## Ta6NbW2 [C2/m, No. 12]
r²SCAN results
tantalum 5d occupation number per atom: 4.0
occupied Ta 5d band center relative to the Fermi level: -1.91 eV
niobium 4d occupation number per atom: 4.3
occupied Nb 4d band center relative to the Fermi level: -1.93 eV
tungsten 5d occupation number per atom: 5.0
occupied W 5d band center relative to the Fermi level: -2.00 eV

## ilmenite silver bismuthate
r²SCAN results
oxygen 2p occupation number per atom: 4.9
occupied O 2p band center relative to the Fermi level: -3.06 eV